{"formula": "O3S2Sm2V2", "sg": "I4/mmm", "xc": "r²SCAN", "remark": "4f moments left out", "magnetic moment per atom [μB/atom]": 0.0}
{"formula": "Mn2RbSSb", "sg": "I4mm", "xc": "r2SCAN+rVV10", "magnetic moment per atom [μB/atom]": 0.0}
{"formula": "O6RuScSr2", "sg": "P21/m", "xc": "r²SCAN", "magnetic moment per atom [μB/atom]": 0.0}
{"formula": "Al5GeNa", "sg": "Amm2", "xc": "r2SCAN+rVV10", "magnetic moment per atom [μB/atom]": 0.0}
{"formula": "AgAsS", "sg": "Pnma", "xc": "r²SCAN", "magnetic moment per atom [μB/atom]": 0.0}
{"formula": "LaNiAs", "sg": "P63/mmc", "xc": "r²SCAN", "magnetic moment per atom [μB/atom]": 0.0}
{"formula": "NaBaI3", "sg": "Cmcm", "xc": "r²SCAN", "magnetic moment per atom [μB/atom]": 0.0}
{"formula": "Cl6TiV2", "sg": "Pnn2", "xc": "r2SCAN+U+rVV10", "remark": "the magnetic order is undecided", "magnetic moment per atom [μB/atom]": 0.4}
{"formula": "Al2Be3EuO7", "sg": "P3m1", "xc": "r²SCAN", "remark": "the magnetic order is undecided", "magnetic moment per atom [μB/atom]": 0.5}
{"formula": "Ge6Lu4Rh7", "sg": "Im-3m", "xc": "PBE", "magnetic moment per atom [μB/atom]": 0.0}
{"formula": "FeGaNa2O4", "sg": "R-3m", "xc": "r2SCAN+U", "remark": "the magnetic order is undecided", "magnetic moment per atom [μB/atom]": 0.6}
{"formula": "Nb4S2TaTe2", "sg": "Cm", "xc": "r²SCAN", "magnetic moment per atom [μB/atom]": 0.0}
{"formula": "Cs2F5Lu", "sg": "Imm2", "xc": "r²SCAN", "magnetic moment per atom [μB/atom]": 0.0}
{"formula": "BaO7UW", "sg": "Cmcm", "xc": "r²SCAN", "magnetic moment per atom [μB/atom]": 0.0}
{"formula": "H2NaO4V", "sg": "Fdd2", "xc": "r²SCAN", "magnetic moment per atom [μB/atom]": 0.0}
{"formula": "BiIn", "sg": "P4/nmm", "xc": "PBE", "magnetic moment per atom [μB/atom]": 0.0}
{"formula": "Os2ReS4Cl3", "sg": "Cm", "xc": "PBE", "magnetic moment per atom [μB/atom]": 0.0}
{"formula": "HLiO", "sg": "I41/acd", "xc": "r²SCAN", "magnetic moment per atom [μB/atom]": 0.0}
{"formula": "C3FScTa4", "sg": "P-3m1", "xc": "r²SCAN", "magnetic moment per atom [μB/atom]": 0.0}
{"formula": "Br2Cl4Cs2Pt", "sg": "I4/mmm", "xc": "PBE", "magnetic moment per atom [μB/atom]": 0.0}
{"formula": "MgCu4Sn-type MgNi4Y", "xc": "r²SCAN", "remark": "the magnetic order is undecided", "magnetic moment per atom [μB/atom]": 0.1}
{"formula": "PbHgF8", "sg": "C2/m", "xc": "r²SCAN", "magnetic moment per atom [μB/atom]": 0.0}
{"formula": "Cr2Ir3B4", "sg": "Cmmm", "xc": "r²SCAN", "magnetic moment per atom [μB/atom]": 0.0}
{"formula": "BiO6RbSr3", "sg": "R-3c", "xc": "r²SCAN", "magnetic moment per atom [μB/atom]": 0.0}